Calculated properties

- Rb2HfSeS2 [Cmcm]: r2SCAN with spin–orbit coupling hole-band spin splitting 0.00 meV, linear spin-splitting coefficient for holes 0.00 eV Å, CB spin splitting 0.00 meV, coefficient α of the linear-in-k spin splitting in the conduction band 0.00 eV Å